Simulation summary

## ordered Na0.5Li1.5SrS2 (No. 156)
AFQMC on cohesion (against r²SCAN+rVV10) results
correction by AFQMC to the cohesive energy: -0.11 eV per atom

## ScBN2 (I-42d)
AFQMC on cohesion (against r²SCAN) results
correction by AFQMC to the cohesive energy: -0.11 eV per atom